Calculated properties

HgPtF6 (R-3)
functional: HSE
energy at which optical absorption first reaches 10 per micrometre: 4.315 eV
reflectance at 589 nm: 7.847 %
real part of the complex refractive index at 589 nm: 1.778
extinction coefficient k at 589 nm: 0.000
real part of the complex refractive index at 193 nm: 2.218
extinction coefficient k at 193 nm: 0.615

TaNb2Mo3(1 0 1) surface (P4/mmm), 12.1 Å thick film
functional: GGA-PBEsol
average DOS within approximately ±0.2 eV of the Fermi level: 0.863 states/eV per atom